First-principles data

Q: What does r2SCAN give for N migration by the vacancy mechanism in HfO2 (polar orthorhombic, on O's site, paired with a vacancy of O, charge +1) (remark: this method missed its lab check)?
A: The activation energy for migration along [0 0 1] is 1.24 eV.

Task: estimate the r2SCAN result for Ta7Nb8TlC16 in P-1.
Answer: magnetic moment per atom 0.00 μB per atom